DFT results

When BLaNV [P4/nmm] is calculated with GGA-PBEsol, the conventional cell volume is 110.3 Å³ and the number of formula units Z is 2.